Q: What does r²SCAN+rVV10 give for amorphous Ta59Y22Si19 oxide (remark: a learned potential made the glass)?
A: The harmonic c_V at 500 K is 0.411 J/g·K and the harmonic c_V at 600 K is 0.428 J/g·K.

Task: estimate the r²SCAN+rVV10 result for amorphous Si89La11 oxide (remark: a learned potential made the glass).
Answer: harmonic c_V at 500 K 0.820 J/g·K and harmonic c_V at 600 K 0.872 J/g·K

Q: What does DFT-r2SCAN give for amorphous Co66Si20B14 (remark: a learned potential made the glass)?
A: The harmonic c_V at 500 K is 0.509 J/g·K and the harmonic c_V at 600 K is 0.519 J/g·K.

Q: What does r²SCAN+rVV10 give for amorphous Hf58Sc23Al19 oxide (remark: a learned potential made the glass)?
A: The harmonic c_V at 100 K is 0.135 J/g·K, the harmonic c_V at 150 K is 0.209 J/g·K, the harmonic c_V at 200 K is 0.269 J/g·K, the harmonic c_V at 250 K is 0.315 J/g·K, the harmonic c_V at 300 K is 0.348 J/g·K and the harmonic c_V at 400 K is 0.392 J/g·K.